Formula	Symmetry	Method	Result
PbSiC2	R3m	LDA	cell volume V (hexagonal axes, 12 atoms) 167.0 Å³; volume per atom 13.92 Å³
Cd₃HgTe₄	P-43m	LDA	cell volume V 264.8 Å³; number of formula units Z 1
AcCmO₃	P3m1	r2SCAN	cell volume V 83.45 Å³; number of atoms in the cell 5
LuInSe₂	R-3m	r2SCAN	cell volume V (hexagonal axes) 330.8 Å³; number of atoms in the cell 12
Ca4Se2BrCl3	Cm	r2SCAN+SOC	cell volume V 571.6 Å³; number of formula units Z 2
TaAl₂Cu	P4/mmm	PBEsol	cell volume V 58.20 Å³; number of formula units Z 1
ordered InSe₀.₅S₀.₅	R3m	vdW-DF-cx	cell volume V (hexagonal axes) 329.6 Å³; number of atoms in the cell 12
rhodium monosilicide	P2₁/c	rVV10	cell volume V (Z = 4) 110.6 Å³
Mg2SbSe3Br	P-3m1	r2SCAN+rVV10	cell volume V (14 atoms) 415.1 Å³
BiTaSe₄	I4₁/a	HSE06	cell volume V 658.3 Å³; number of formula units Z 4
Ca₄Pt₂Pd	R-3m	PET-OMat-S (machine-learned potential)	cell volume V (hexagonal axes) 514.4 Å³; number of atoms in the cell 21
Ca₅Bi₂O₂	P4/mmm	SCAN	cell volume V 215.6 Å³; number of formula units Z 1